## CaHfO3 (space group Cmcm)
HISS+SOC results
conventional cell volume (Z = 4): 247.7 Å³
volume per atom: 12.38 Å³

## C1 Si1 Sn2 (space group P3m1, No. 156)
PBEsol results
cell volume V (4 atoms): 85.17 Å³
volume per atom: 21.29 Å³